DFT results

With r2SCAN with HSE06 band edges, we obtain for a nitrogen-on-silicon antisite (NSi) in LiSi2N3 (Cmc21, #36) (at the chemical potential limit most favorable to the defect) a charge-state +1 formation energy (E_F at the VB maximum) of 7.07 eV, a charge-state 0 formation energy (E_F at the VB maximum) of 8.86 eV, a charge-state -1 formation energy (E_F at the VB maximum) of 10.97 eV, a charge-state -2 formation energy (E_F at the VB maximum) of 14.88 eV and a charge-state -3 formation energy (E_F at the VB maximum) of 19.05 eV.
With r2SCAN+rVV10 with HSE06 band edges, we obtain for a carbon vacancy (VC) in C16H6O8Pb2 (C2/m, #12) (Wyckoff position 4i (0.2, 0, 0.66), chemical potentials set by the decomposition products) (remark: further charges may be stable) a charge-state +2 formation energy (E_F at the VB maximum) of 2.46 eV, a charge-state +1 formation energy (E_F at the VB maximum) of 1.50 eV, a charge-state 0 formation energy (E_F at the VB maximum) of 1.81 eV and a charge-state -1 formation energy (E_F at the VB maximum) of 4.64 eV.
Calculations on substitutional nitrogen on the tellurium site (NTe) in GST124 (R3m, #160) (lattice site 3a (0 0 0.44), growth environment most favourable for its incorporation) with r2SCAN+rVV10 with HSE06 band edges yield a charge-state 0 formation energy (E_F at the VB maximum) of 2.71 eV and a charge-state -1 formation energy (E_F at the VB maximum) of 2.71 eV.
With r2SCAN with HSE06 band edges, we obtain for an oxygen vacancy (VO) in Dy2OS2 (Pnma, #62) (at the chemical potential limit most favorable to the defect) (remark: further charges may be stable) a charge-state +2 formation energy (E_F at the VB maximum) of -3.43 eV, a charge-state +1 formation energy (E_F at the VB maximum) of -1.43 eV and a charge-state 0 formation energy (E_F at the VB maximum) of 1.30 eV.